First-principles data

* Cu alloyed with Nb (T = 650 K): r2SCAN meta-GGA free energy of grain boundary segregation -0.697 eV, segregation energy at the most favorable site -0.826 eV, volume change per dissolved impurity atom 8.15 Å3
* orthorhombic ordered In<sub>0.875</sub>Al<sub>0.125</sub>Sb in Pmm2, -4.5% [001] uniaxial strain: r2SCAN meta-GGA lattice parameter c 12.30 angstrom
* monoclinic C<sub>4</sub>TaTi<sub>2</sub>V in P2/m: r2SCAN meta-GGA cell volume per atom 10 Å^3/atom
* orthorhombic AlMgO<sub>4</sub>Sc in Imma: r2SCAN meta-GGA average Bader charge of Mg 1.75 e, average Bader charge of Sc 2.07 e, average Bader charge of Al 2.56 e, average Bader charge of O -1.60 e
* tetragonal FeGe<sub>2</sub>Ni<sub>9</sub> in P4/mmm: r2SCAN meta-GGA average QTAIM atomic volume of Fe 10.0 Å3, average QTAIM atomic volume of Ni 10.8 Å3, average QTAIM atomic volume of Ge 12.4 Å3
* GaCrSe3 in Cmc21: r2SCAN+rVV10 largest phonon frequency in the Brillouin zone 303 cm^-1, ω<sub>LO</sub>,max at Γ 303 cm^-1, first moment of the normalized phonon density of states 174 cm^-1, first-moment Debye temperature 334 K, largest gap in the phonon spectrum 17 cm^-1, zero-point energy 32.4 meV per atom
* orthorhombic Pr<sub>2</sub>S<sub>5</sub>U in Pnma: HSE06 hybrid DFT (remark: 4f levels left out) theoretical minimum direct band gap 1.54 eV
* Sr2Cr2O5 in Pmmm, spins alternating (001) planes: PBEsol+U+SOC (remark: doubtful: it includes the strain energy of another functional's geometry) E − E(FM start) -72.73 meV per Cr atom
* cotunnite-type CaH<sub>2</sub> in Pnma: r2SCAN meta-GGA electron Fröhlich parameter α<sub>e</sub> 1.56, polaron binding energy E<sub>pol</sub> (electron) 203 meV, conduction-band polaron mass 1.2 m_0, effective LO phonon energy ħω_LO 127 meV
* hexagonal CdS in P6<sub>3</sub>mc, point defect Cl<sub>S</sub>, Wyck. 2b, frac. coords. 1/3 2/3 0.44: HSE06 hybrid DFT (+/0) defect level above the top of the valence band 2.16 eV, (+/0) defect level below the bottom of the conduction band 0.03 eV
* tetragonal B<sub>2</sub>Ca<sub>2</sub>O<sub>7</sub>Si in P-42<sub>1</sub>m: DFT-LDA electron effective mass 0.60 m_0
* monoclinic Cl<sub>8</sub>RbTaTl<sub>2</sub> in P2/m: r2SCAN+rVV10 average Bader charge of Rb 0.88 e, average Bader charge of Tl 0.75 e, average Bader charge of Ta 2.59 e, average Bader charge of Cl -0.62 e
* monoclinic Cu<sub>6</sub>Ni in C2/m, -1.5% [010] uniaxial strain: HSE12 theoretical band gap E<sub>g</sub> 0.0 eV
* green phase BaCuHo<sub>2</sub>O<sub>5</sub>: r2SCAN meta-GGA electron effective mass along [010] 7.0 m_0, a-axis electron effective mass 14 m_0
* KNpO2(NO3)3 in C2/c: r2SCAN shifted to the HSE06 gap long-wavelength refractive index 1.65, high-frequency dielectric constant ε<sub>∞</sub> 2.73, refractive index at 589 nm 1.68, long-wavelength refractive-index anisotropy 0.154, double refraction for 589 nm light 0.173, Abbe coefficient 39
* dehydroxylated pyrophyllite (Al2Si4O11) in P-1, interstitial Al, in the growth that favours it most: r2SCAN+rVV10 with HSE06 band edges defect formation energy ΔH<sub>D</sub>,q (q = +3, E<sub>F</sub> = E<sub>V</sub>) -2.39 eV, defect formation energy ΔH<sub>D</sub>,q (q = +2, E<sub>F</sub> = E<sub>V</sub>) -0.80 eV, defect formation energy ΔH<sub>D</sub>,q (q = +1, E<sub>F</sub> = E<sub>V</sub>) 1.13 eV, defect formation energy ΔH<sub>D</sub>,q (q = 0, E<sub>F</sub> = E<sub>V</sub>) 6.12 eV, defect formation energy ΔH<sub>D</sub>,q (q = -1, E<sub>F</sub> = E<sub>V</sub>) 11.52 eV
* orthorhombic CsLiPuSe<sub>3</sub> in Cmcm: r2SCAN+rVV10 energy above the convex hull 0.0 meV per atom, cohesive energy 3.98 eV atom⁻¹, ρ 5.81 g/cc, spin-orbit-corrected formation energy per atom -1.617 eV atom⁻¹
* Sr2HgF6 in Immm: r2SCAN meta-GGA band gap pressure coefficient 31.9 meV/GPa, theoretical ∂E<sub>g</sub>/∂(ln V) -2.65 eV, theoretical volume deformation potential of the minimum direct band gap -2.60 eV, bulk modulus (K) 83.2 GPa
* Sr2AgGa5 in Cmcm: r2SCAN meta-GGA imaginary part of the interband dielectric function at 0.5 eV 72, imaginary part of the interband dielectric function at 0.75 eV 58, imaginary part of the interband dielectric function at 1 eV 36, imaginary part of the interband dielectric function at 1.25 eV 33, imaginary part of the interband dielectric function at 1.5 eV 26, imaginary part of the interband dielectric function at 2 eV 22
* orthorhombic Nb<sub>12</sub>Sb<sub>3</sub>Ta in Pmmm: r2SCAN meta-GGA elastic constant C<sub>11</sub> 317 GPa, elastic constant C<sub>12</sub> 107 GPa, elastic constant C<sub>13</sub> 109 GPa, elastic constant C<sub>22</sub> 324 GPa, elastic constant C<sub>23</sub> 111 GPa, elastic constant C<sub>33</sub> 316 GPa
* Pm-3n Mo<sub>3</sub>Ga(100)/R-3c Fe<sub>2</sub>O<sub>3</sub>(10-11) interface: r2SCAN+rVV10 with HSE06 band edges (remark: this method failed a lab check: a barrier's change between two metals on one substrate) electron barrier height 1.08 eV, hole barrier height 2.36 eV
* monoclinic ordered Zr<sub>0.5</sub>Ti<sub>0.5</sub>O<sub>2</sub> in P2/c, electrons: r2SCAN with spin–orbit coupling highest power factor normalised by the relaxation time at room temperature 15 ×10¹⁰ W/(m K² s), highest power factor normalised by the relaxation time at 600 K 30 ×10¹⁰ W/(m K² s), highest power factor normalised by the relaxation time at 900 K 33 ×10¹⁰ W/(m K² s)
* Li2CeThSe4 in P2/m: r2SCAN meta-GGA Fermi-level DOS including spin-orbit effects 0.55 per eV per atom
* Li5RhO4 in C2/m: GGA-PBEsol density of states within about 0.2 eV of the Fermi energy 0.469 states/eV per atom, spin polarization near the Fermi level -99.83 %, maximum local spin moment 1.258 μ_B
* tetragonal Ca<sub>2</sub>Rh<sub>4</sub>Sb<sub>3</sub>Y in P-4m2: r2SCAN meta-GGA average imaginary part of the interband relative permittivity (800–2500 nm) 28
* tetragonal Ac<sub>2</sub>Al<sub>4</sub>Au<sub>3</sub>Ge in P-4m2: r2SCAN meta-GGA average imaginary part of the interband relative permittivity (800–2500 nm) 36
* monoclinic GeLiO<sub>5</sub>Ta in P2<sub>1</sub>/c: r2SCAN meta-GGA 1D u<sub>rms</sub>(Li) at 298 K 0.129 angstrom, 1D u<sub>rms</sub>(Ge) at 298 K 0.069 angstrom, 1D u<sub>rms</sub>(Ta) at 298 K 0.063 angstrom, 1D u<sub>rms</sub>(O) at 298 K 0.092 angstrom
* tetragonal C<sub>5</sub>Hf<sub>4</sub>V in I4/mmm, (110) surface, slab thickness = 9.1 Å: PET-MAD-S 1.6 (machine-learned potential) specific surface energy 1.6 J m-2
* Li2ThI6 in P321, (10-10) surface, slab: large: the study of adsorption in HSE06 (starting from r2SCAN+rVV10's structures) energy of adsorption of CO from the Heyd–Scuseria–Ernzerhof (HSE06) functional -0.57 eV
* orthorhombic BaCrLaO<sub>6</sub>Ti in Pmma: r2SCAN+U energy separation to the next valence band of the same spin 0.00 eV
* monoclinic GaInO<sub>4</sub>Zn in P2/m, nearest-neighbor N<sub>O</sub>–Zn<sub>Ga</sub> pair, ordered alloy structure: r2SCAN meta-GGA (remark: the host may rearrange around N_O–Zn_Ga(+2)) (2+/-) defect level above the top of the valence band 0.54 eV
* hexagonal C<sub>2</sub>GaInMn<sub>4</sub> in P-6m2: r2SCAN meta-GGA zz component of the In electric-field-gradient tensor in its principal axis system -13.3 ×10²¹ V/m², EFG asymmetry parameter η at the In site 0.00, In quadrupolar coupling magnitude 248 MHz, highest ν<sub>NQR</sub>(In) 41.4 MHz, zz component of the Ga electric-field-gradient tensor in its principal axis system -10.0 ×10²¹ V/m², EFG asymmetry parameter η at the Ga site 0.00